{"compound": "Ac4SbSi2O8F", "space_group": "P21/m, #11", "method": "r²SCAN", "unit cell volume (Z = 2) [Å³]": 574.4}